trigonal ScInGaN3 [P3m1, No. 156], 12 GPa; GW (G0W0@HSE06); calculated bandgap energy 3.11 eV